First-principles data

Q: What does PBEsol give for MgSc<sub>2</sub>In<sub>3</sub> (space group P2/m)?
A: The unit-cell volume (6 atoms) is 129.7 Å³.